Calculated properties

We ran r2SCAN+D4 on Si2As2Te5 in P-3m1 and found that its net magnetic moment μ is 0.0 μB per atom. When Mn2VTe5 in P-1 is calculated with r2SCAN+rVV10, the net magnetic moment μ is 1.1 μB per atom. We ran RPBE on Ti2AlC MAX phase in P63/mmc and found that its net magnetic moment μ is 0.0 μB per atom. We ran r2SCAN on Ti3Te2O12 in P312 and found that its net magnetic moment μ is 0.0 μB per atom. When FeCuS3 in R-3 is calculated with LDA, the net magnetic moment μ is 0.0 μB per atom. We ran r2SCAN+rVV10 on AgHg7Cd24Se32 in P-43m and found that its net magnetic moment μ is 0.0 μB per atom. We ran r2SCAN on Tb2Al2Si3 in R-3m (remark: 4f moments left out) and found that its net magnetic moment μ is 0.0 μB per atom. We ran r2SCAN on CaBi2SiO6 in Cmc21 and found that its net magnetic moment μ is 0.0 μB per atom. We ran r2SCAN on Ni2RhP in I-4 (remark: the magnetic order is undecided) and found that its net magnetic moment μ is 0.0 μB per atom. When the (10-10) surface of RhCo in P-3m1 (9.0 Å film) is calculated with r2SCAN, the net magnetic moment μ is 1.2 μB per atom. When Ni3Pt in I4/mmm is calculated with r2SCAN, the net magnetic moment μ is 0.7 μB per atom. Experimentally, Ni0.75Pt0.25 (alloy) has a saturation moment per atom of 0.44 μB. We ran r2SCAN on NiMn10N8 in C2/m and found that its net magnetic moment μ is 0.0 μB per atom.